When Ba4Ga3Sn (space group Pmm2, orthorhombic) is calculated with r²SCAN, the resistivity times mean free path along worst axis is 197 ×10⁻¹⁶ Ω m² and the spin polarisation of current is 5 %.
When 2H delafossite AuAlO2 is calculated with HISS, the lowest optical phonon at the zone centre (negative if imaginary) is 63.11 cm⁻¹.
We ran r²SCAN on Pd7BiP2 (space group I4/mmm) and found that its permittivity at 633 nm (ε1) is -3.6 and its permittivity at 633 nm (ε2) is 16.
We ran r2SCAN+rVV10 with HSE06 band edges on a v_H center in C11H13ClN2O2 (space group P21, monoclinic) (2a site at x = 0.18, y = 0.02, z = 0.57, in equilibrium with the competing phases the host would decompose into) and found that its formation energy with Fermi level at valence band top (charge 0) is 1.74 eV and its formation energy with Fermi level at valence band top (charge -1) is 3.42 eV.
When a N_Se center in GeAsSe (space group C2/m, monoclinic) (at the allowed chemical potentials that minimize its formation energy) is calculated with r2SCAN+rVV10 with HSE06 band edges, the formation energy with Fermi level at valence band top (charge 0) is 3.22 eV and the formation energy with Fermi level at valence band top (charge -1) is 3.42 eV.
When Cu5Au7Sn (space group Imm2, orthorhombic) is calculated with r²SCAN, the absorption of a small sphere in water (400 to 700 nm) is 19 μm²/μm³ and the absorption of a small sphere in water (700 to 1350 nm) is 2.7 μm²/μm³.
When CsBiF4 (space group Cmcm, orthorhombic) is calculated with r²SCAN, the hole mass (along a) is 0.44 m_e and the hole mass (along c) is 0.75 m_e.
When C24H16Cd2N18 (space group P-1, triclinic) is calculated with r2SCAN+rVV10, the mean Bader basin volume (Cd) is 14.5 Å³, the mean Bader basin volume (C) is 10.3 Å³, the mean Bader basin volume (N) is 14.0 Å³ and the mean Bader basin volume (H) is 6.0 Å³.
When In3NpF7 (space group Cm, monoclinic) is calculated with r2SCAN+U, the mean Bader charge (In) is 0.90 e, the mean Bader charge (Np) is 2.78 e and the mean Bader charge (F) is -0.78 e.
We ran r²SCAN on anti-CdI2-type Ti2O (space group P-3m1) and found that its rms displacement along one axis at 298 K (Ti) is 0.058 Å and its rms displacement along one axis at 298 K (O) is 0.065 Å.
When CaCd3Ti2Sn2O12 (space group P1, triclinic) is calculated with HSEsol, the computed least direct gap is 4.41 eV, the density is 6.66 g/cm³ and the energy above competing phases is 30 meV/atom.
We ran r2SCAN+U on CoSb2O6 (space group P-31m, trigonal) and found that its mean on site force constant (Co) is 111 N/m, its mean on site force constant (Sb) is 601 N/m and its mean on site force constant (O) is 243 N/m.
We ran r²SCAN on La3YSn12 (space group P4/mmm, tetragonal) and found that its elastic constant (C11) is 81.0 GPa, its elastic constant (C12) is 49.6 GPa, its elastic constant (C13) is 49.8 GPa, its elastic constant (C33) is 81.7 GPa, its elastic constant (C44) is 34.8 GPa and its elastic constant (C66) is 33.6 GPa.
We ran r2SCAN+rVV10 on RbK2CdBr5 (space group I4/mcm) and found that its energy above hull is 32 meV/atom, its cohesive energy is 2.93 eV/atom and its density is 3.78 g/cm³.
When DyNiIn2 (space group Cmcm, orthorhombic) is calculated with r²SCAN, the resistivity times mean free path along worst axis is 29.7 ×10⁻¹⁶ Ω m².
We ran r²SCAN on ZnPd5Al4 (space group P4/mmm, tetragonal) (constrained to the MgPd5Al4 lattice) and found that its computed band gap is 0.00 eV.
We ran r²SCAN on Sr2MgPt7P3 (space group I-4m2, tetragonal) and found that its states at the Fermi level is 0.39 per eV per atom.
We ran DD-RSH-CAM on Ag2Al2SO3 (space group Pc, monoclinic) and found that its computed band gap is 3.27 eV.
When Rb2KAs2 (space group C2/c, monoclinic) is calculated with r2SCAN+rVV10, the net magnetic moment is 0.20 μB/atom.
We ran GGA-PBEsol on CO2 (space group Ibam, orthorhombic) and found that its computed smallest direct gap is 6.224 eV.
When N on O's site in NaSn2(PO4)3 (space group R-3c) (site 36f at 0.02 0.21 0.19) is calculated with r2SCAN with HSE06 band edges, the transition level above valence band (+1/0) is 1.14 eV, the transition level below conduction band (+1/0) is 4.22 eV, the transition level above valence band (0/-1) is 2.71 eV and the transition level below conduction band (0/-1) is 2.65 eV.
When Pm-3m HoHg(110) on Pm-3m CsHgF3(110) is calculated with r2SCAN+rVV10 (remark: this method failed a lab check: work of separation), the work of separation is 3.55 J/m².
When Au6Ag5Ge (space group Immm, orthorhombic) is calculated with r²SCAN, the density of states within about 0.4 eV of the Fermi level is 0.292 states/eV per atom.
We ran r2SCAN+D4 on EuB6 (space group Pm-3m, cubic) and found that its isotropic shear modulus is 118 GPa, its isotropic Young's modulus is 285 GPa, its isotropic Poisson's ratio is 0.204, its elastic constant C11 is 463 GPa, its elastic constant C12 is 9.1 GPa and its elastic constant C13 is 9.1 GPa. Experiment gives it a C11 of 415 GPa (single crystal, 200 K, ultrasonic) and a C12 of 42 GPa (single crystal, 200 K, ultrasonic).